Calculated properties

| compound | symmetry | system | method | remark | result |
|---|---|---|---|---|---|
| AgPm2KS4 | Cmcm | - | r²SCAN+rVV10 | 4f levels left out | energy above hull 9 meV/atom; density 4.70 g/cm³ |
| Al4Cr2Hf | I4/mmm | - | r2SCAN | - | permittivity at 633 nm (ε1) 6.4; permittivity at 633 nm (ε2) 24 |
| β-Si3N4 | - | complex of a Mg atom occupying a Si lattice site and a C atom occupying a Si lattice site | PBE0 | - | binding energy (positive if they attract) (C_Si(0) + Mg_Si(0) → C_Si–Mg_Si(0)) 2.76 eV; binding energy (positive if they attract) (C_Si(0) + Mg_Si(-1) → C_Si–Mg_Si(-1)) 1.24 eV; binding energy (positive if they attract) (C_Si(0) + Mg_Si(-2) → C_Si–Mg_Si(-2)) 0.46 eV |
| W2GdRbO8 | C2/c | - | r2SCAN | - | shear modulus 46.4 GPa; Young's modulus 121 GPa; Poisson ratio 0.30; density 7.51 g/cm³; hydrostatic bulk modulus 98.0 GPa; universal anisotropy index 0.47 |
| Mn3OF5 | C2/m | - | r²SCAN+U | - | mean phonon frequency (Mn) 226 cm-1; mean phonon frequency (O) 407 cm-1; mean phonon frequency (F) 266 cm-1 |
| La4Sn2Bi | I-42d | - | r2SCAN | - | states at Fermi level with spin-orbit coupling 0.78 per eV per atom |
| PtCu3O6 | R3 | calculated at 600 K | r2SCAN | - | median free path (heat carriers) 17 nm; median speed (heat carriers) 3.0 km/s; median lifetime (heat carriers) 4.9 ps |
| Al2Zn2Ag7 | Imm2 | - | r2SCAN | - | resistivity times mean free path along worst axis 13.3 ×10⁻¹⁶ Ω m² |